Q: What does LDA give for MgSiPAs (space group Cc)?
A: The hole effective mass (harmonic mean over directions) is 0.278 m₀.

Q: What does HSE06 give for N3Ta2Ti2 (space group Fmmm)?
A: The theoretical E_gap is 0.00 eV.